Be2ZnS3 (space group Fdd2), antisite Zn on the S sublattice (Zn_S), Wyckoff site 16b, x = 0.02, y = 0.08, z = 0.62, growth conditions minimizing the defect formation energy
functional: r²SCAN with HSE06 band edges
energy of formation for net charge -4 with the electron chemical potential at the VBM: 20.41 eV